Computed values

Crystal & Space group & System & Method & Remark & Result \\
\hline
Mg$_{14}$NbSb & P-6m2 & - & r²SCAN & - & distance between the nearest magnesium and niobium atoms 3.06 Å; closest Mg–Mg contact distance 3.08 Å; distance between the nearest magnesium and antimony atoms 3.14 Å \\
KLiHg$_{2}$Br$_{6}$ & R-3 & - & r²SCAN+rVV10 & - & ΔE$_{f}$ -1.02 eV atom⁻¹ \\
MgHg$_{2}$ZnTe$_{4}$ & R3m & (11-20) facet, 11.3 Å film & PET-MAD-S 1.6 (machine-learned potential) & - & surface energy σ 0.25 J m-2 \\
columbite cobalt niobate & - & (110) facet, O-terminated, with O and CoNb beneath & r²SCAN+U & - & sphere-integrated magnetic moment of the topmost cobalt atoms 2.52 μB \\
Sr$_{3}$SnO & P6$_{3}$/mmc & - & HSE & - & calculated band gap E$_{g}$ 1.23 eV \\
α-quartz silica & - & substitutional fluorine impurity at the oxygen site neighboring a substitutional magnesium impurity at the silicon site & PBE0 & the host may rearrange around F_O–Mg_Si(+1); the host may rearrange around Mg_Si(0) & binding energy E$_{b}$ ((F$_{O}$–Mg$_{Si}$)[+1] from F$_{O}$[+1] + Mg$_{Si}$[0], positive means attraction) 2.15 eV \\
LaIrZn$_{3}$ & Cmcm & - & r²SCAN & - & wavelength at the reflectance minimum 480 nm; reflectance R(λ$_{dip}$) 48 % \\
Rb$_{2}$LiGaAs$_{2}$ & Ibam & - & r²SCAN+rVV10 & - & elastic constant C$_{44}$ 9.6 GPa; elastic constant C$_{55}$ 20.8 GPa; elastic constant C$_{66}$ 10.7 GPa \\